First-principles data

Al3BP3N (Pmm2) by HSE03+SOC => volume of the conventional unit cell (16 atoms) 248.0 Å³
Sn<sub>2</sub>SiGeO<sub>8</sub> (Immm) by r2SCAN meta-GGA => volume of the conventional unit cell (24 atoms) 246.1 Å³
VRbSe<sub>2</sub> (I-4m2) by HSE06 hybrid DFT => volume of the conventional unit cell (Z = 2) 231.7 Å³
SnVS<sub>4</sub> (Cmmm) by PET-OMat-S (machine-learned potential) => volume of the conventional unit cell (12 atoms) 252.2 Å³
Cd<sub>3</sub>PClI<sub>2</sub> (Pm) by AM05 => volume of the conventional unit cell (7 atoms) 245.0 Å³
AlY<sub>2</sub>TeSeBr<sub>3</sub>Cl<sub>2</sub> (C2) by r2SCAN meta-GGA => volume of the conventional unit cell (40 atoms) 1369 Å³
Pd<sub>5</sub>C<sub>3</sub>Bi (P-3m1) by r2SCAN meta-GGA => volume of the conventional unit cell (Z = 2) 274.9 Å³, volume per atom 15.27 Å³
Ba2RbCsSb2 (Pmn2_1, orthorhombic) by r²SCAN+rVV10 => volume of the conventional unit cell 551.4 Å³, number of formula units Z 2, volume per atom 45.95 Å³
HgAgH<sub>3</sub> (Pm-3m) by DFT (PBEsol) => volume of the conventional unit cell 56.88 Å³, number of atoms in the cell 5
Pt<sub>4</sub>GePb (P-6m2) by DFT (PBEsol) => volume of the conventional unit cell 99.56 Å³, number of atoms in the cell 6
AuNi<sub>2</sub>Cu<sub>9</sub> (P4/mmm) by EAM (force field) => volume of the conventional unit cell 145.4 Å³, number of atoms in the cell 12
Cr5Au3 (P4/mmm) by DFT (PBEsol) (remark: doubtful) => volume of the conventional unit cell 114.1 Å³, number of atoms in the cell 8, volume per atom 14.27 Å³
Cr3VSi4 (R3) by DFT (PBE) => volume of the conventional unit cell (hexagonal axes, 24 atoms) 297.1 Å³
In<sub>3</sub>Al (I4/mmm) by PET-MAD-S 1.6 (machine-learned potential) (remark: doubtful: it relaxed to a cell whose proportions differ from the given one's by over 8%) => volume of the conventional unit cell (8 atoms) 188.2 Å³
ScCu3P2 (P-3m1) by PET-OMat-S (machine-learned potential) => volume of the conventional unit cell 83.91 Å³, number of atoms in the cell 6
B2 GaCo by HSE12 => volume of the conventional unit cell (Z = 1) 22.67 Å³
Sr2HfZrO6 (Cm) by r²SCAN+D3(BJ)-ATM => volume of the conventional unit cell (20 atoms) 302.2 Å³, volume per atom 15.11 Å³
PdK<sub>2</sub> (P6/mmm) by DFT (PBEsol) => volume of the conventional unit cell (3 atoms) 84.14 Å³, volume per atom 28.05 Å³
AlCu<sub>6</sub>Ge (P-6m2) by SevenNet-0 (machine-learned potential) => volume of the conventional unit cell 101.2 Å³, number of atoms in the cell 8
NiCo<sub>4</sub>Fe<sub>5</sub> (P4/mmm) by EAM (force field) => volume of the conventional unit cell (Z = 1) 114.0 Å³
C<sub>3</sub>H<sub>2</sub>N<sub>2</sub>Cl<sub>12</sub> (P1) by r²SCAN+D4 => volume of the conventional unit cell (Z = 1) 438.9 Å³
PtNbS<sub>2</sub>Se<sub>2</sub> (P3m1) by DFT-LDA => volume of the conventional unit cell 113.9 Å³, number of atoms in the cell 6
Ga2B4As3Sb3 (P3m1) by DFT-LDA => volume of the conventional unit cell 220.1 Å³, number of formula units Z 1, volume per atom 18.34 Å³
AgAsSe (Pnma) by r2SCAN meta-GGA => volume of the conventional unit cell 307.5 Å³, number of atoms in the cell 12
CuBS<sub>2</sub> (Pna2<sub>1</sub>) by r2SCAN meta-GGA => volume of the conventional unit cell 225.8 Å³, number of atoms in the cell 16, volume per atom 14.11 Å³
Ag2CuVO4 (P1) by r²SCAN+rVV10 => volume of the conventional unit cell (8 atoms) 104.5 Å³, volume per atom 13.06 Å³
Sn<sub>3</sub>MgO<sub>4</sub> (Cm) by PBE+D3(BJ) => volume of the conventional unit cell (16 atoms) 255.3 Å³, volume per atom 15.96 Å³
ZnTe (zinc telluride) by DFT (PBEsol) => volume of the conventional unit cell 223.3 Å³, number of formula units Z 4, volume per atom 27.91 Å³
NbRbSeS<sub>2</sub> (Cc) by r²SCAN+rVV10 => volume of the conventional unit cell (Z = 4) 540.4 Å³
Ga<sub>6</sub>GdNa (P4/mmm) by DFT (PBE) => volume of the conventional unit cell 158.5 Å³, number of formula units Z 1
zinc-blende BP (F-43m) by PBE+D4 => volume of the conventional unit cell (8 atoms) 91.12 Å³
InMnBrCl<sub>2</sub> (P2<sub>1</sub>/m) by r²SCAN+U+rVV10 => volume of the conventional unit cell (10 atoms) 285.4 Å³